Computed values

Within LDA, monoclinic CsAuTeSe₂ (C2/c) (remark: doubtful: it includes the strain energy of another functional's geometry) is found to have a ΔE_f of -0.4 eV atom⁻¹.
Within r2SCAN+SOC, cubic PdAgZnGa (F4̄3m) is found to have a ΔE_f of -0.3 eV atom⁻¹.